Computed values

| crystal | space group | system | functional | result |
|---|---|---|---|---|
| BeCdSe2 | Pmn21, No. 31 | (100) facet, 5.8 Å film | HSE06 | calculated direct gap E_g,dir 3.062 eV |
| Ca3BPO3 | P63/mmc, No. 194 | - | r²SCAN | mass density 2.659 g/cm³; average nearest-neighbor distance 1.954 Å; length of lattice vector a 5.052 Å; unit-cell edge length c 11.87 Å; average P-site bond length (8 nearest neighbors) 3.113 Å |
| Bi2TeI | R-3m, No. 166 | - | HSE06 + spin-orbit coupling | Seebeck coefficient along a at zero doping and T = 600 K 11 μV/K; Seebeck coefficient along a at zero doping and T = 900 K 13 μV/K |
| KO | Cmce | -0.75% uniaxial strain along [100] | HSE06 | calculated band gap 4.02 eV |